AgZnMn4Se8 (F-43m), temperature: 300 by HSE => four-phonon scattering fraction for heat-carrying phonons at 300 K (BTE, HSE06) 11.6 %, cutoff MFP giving half of the total lattice thermal conductivity at 300 K by the BTE with the HSE06 hybrid functional 44.0 nm
MgNiO2 (#123), temperature: 300 by HSE => four-phonon scattering fraction for heat-carrying phonons at 300 K (BTE, HSE06) 8.0 %, cutoff MFP giving half of the total lattice thermal conductivity at 300 K by the BTE with the HSE06 hybrid functional 306.6 nm
CdMn2UO6 (#146), temperature: 300 by HSE => four-phonon scattering fraction for heat-carrying phonons at 300 K (BTE, HSE06) 17.4 %, cutoff MFP giving half of the total lattice thermal conductivity at 300 K by the BTE with the HSE06 hybrid functional 15.2 nm